DFT results

When CeCoAl₄ [Pmma] is calculated with r²SCAN, the mean energy of a set of vacancies is 1.20 eV.